Computed values

| Crystal | Space group | System | Theory | Remark | Result |
|---|---|---|---|---|---|
| hexagonal CuPtSn₂Zn₃ | P6₃/mmc, #194 | neutral Zn-on-Sn antisite defect, supercell of 42 atoms | rMS-RPBEl | - | density of states within about 0.4 eV of the Fermi energy 0.255 states/eV per atom |
| MoSbO5 | P1 | - | r²SCAN+rVV10 | - | computed minimum direct band gap 1.70 eV |
| orthorhombic MnSi₂Ti | Immm, #71 | - | DFT-r2SCAN | - | mean net atomic charge of Ti from Bader analysis 1.37 e; mean net atomic charge of Mn from Bader analysis -0.17 e; mean net atomic charge of Si from Bader analysis -0.60 e |
| amorphous Ge70Zr30 oxide | - | - | r²SCAN with HSE06's shift | a learned potential made the glass | computed Tauc gap 5.018 eV; n at 633 nm 1.817 |
| ZnMnSe2 | P3m1 | - | DFT-r2SCAN | without LO-TO splitting | highest Γ-point phonon frequency 223 cm⁻¹ |
| ZrNi4Ir | F-43m | - | DFT-r2SCAN | - | magnetic moment at the Zr site -0.13 μ_B; magnetic moment at the Ni site 0.44 μ_B; magnetic moment at the Ir site 0.33 μ_B |
| MoCuAl2 | P4/mmm | - | DFT (LDA) | - | incompressibility 172 GPa |
| Al2PSb | I-42d | -0.8% uniaxial strain along [100] | DFT-HSE06 | - | lattice constant c 11.58 angstrom; mass per unit volume 3.519 g/cm3; mean nearest-neighbor separation 2.454 angstrom; shortest P nearest-neighbour distance 2.389 angstrom; d_max from P to its first coordination shell 2.391 angstrom; mean ε_trans 0.262 % |
| trigonal As₃B₅In₃N₅ | P3m1, #156 | - | r²SCAN+rVV10 | - | computed band gap E_g 0.0 eV |
| cubic LiNi₇ | Fm-3m, #225 | - | PET-OMat-S (machine-learned potential) | - | lowest optical phonon frequency at Γ (imaginary shown as negative) 136.2 cm⁻¹ |
| CdI2-type Se₂Sn | - | - | DFT-r2SCAN | - | median energy of optical transitions 4.358 eV |
| KReBr6 | R-3 | Ru substituting for Re, 1 in 4 | DFT-r2SCAN | - | spin polarisation in the vicinity of the Fermi level 44.24 % |